Simulation summary

* ZrSnS2Se2, nanosheet, in-plane εxx = εyy = +1%: DFT-LDA DOS within ~0.2 eV of EF 0.155 states/eV per atom
* SrCuGa4 (Cmcm): r²SCAN average partial charge on strontium by Bader partitioning 1.30 e, average partial charge on copper by Bader partitioning -0.50 e, average partial charge on gallium by Bader partitioning -0.20 e
* BiNbO4 (Cmc21): r²SCAN (remark: has imaginary modes) high-frequency relative permittivity 5.90, refraction index 2.43, birefringence 0.153, R (below Eg) 0.174, electronic polarizability volume 12.4 Å³ per formula unit, max. polar LO freq. 939 1/cm
* kyanite (Al2SiO5), hole-type charge carriers: HSE06+SOC thermopower S with 1e+18 carriers/cm³ at 600 K 748 uV/K, thermopower S with 1e+19 carriers/cm³ at 600 K 550 uV/K, thermopower S with 1e+20 carriers/cm³ at 600 K 352 uV/K, thermopower S with 1e+21 carriers/cm³ at 600 K 159 uV/K